Calculated properties

Crystal  Symmetry  System  Method  Result
Sr3In4Bi4  #71  -  r²SCAN+rVV10  permittivity at 633 nm (ε1) 3.6; permittivity at 633 nm (ε2) 21
NbV2Se6  #12  -  r²SCAN+rVV10  nearest neighbours (V–Se) 2.44 Å; nearest neighbours (Nb–Se) 2.56 Å
thortveitite-type Mn2P2O7  -  -  PBEsol+U  strongest infrared line 1045 cm-1; strongest infrared line's intensity 1996 km/mol; total infrared intensity 8845 km/mol; highest polar longitudinal frequency 1183 cm-1
ScMnGe  P-62m  -  r²SCAN  field gradient Vzz (Sc) -0.66 ×10²¹ V/m²; field gradient's asymmetry (Sc) 0.96; quadrupole coupling size (Sc) 3.51 MHz; highest NQR line (Sc) 0.678 MHz; field gradient Vzz (Mn) 2.42 ×10²¹ V/m²; field gradient's asymmetry (Mn) 0.36
perovskite SrIrO3  Pnma  (210) surface  r²SCAN  surface energy 1.19 J/m²
NaSr3SbO6  #167  Mössbauer hyperfine parameters of 121Sb  r²SCAN  isomer shift against InSb (Sb) 7.71 mm/s; quadrupole coupling (Sb) 0.08 mm/s; field gradient Vzz (Sb) -0.174 ×10²¹ V/m²; field gradient's asymmetry (Sb) 0.00
Ba2PuTiO6  #225  -  r²SCAN  nearest neighbours (Ti–O) 1.98 Å; nearest neighbours (Pu–O) 2.20 Å; nearest neighbours (Ba–O) 2.96 Å
Sr3Cu2Fe2O5S2  #139  -  r²SCAN  net magnetic moment 0.00 μB per atom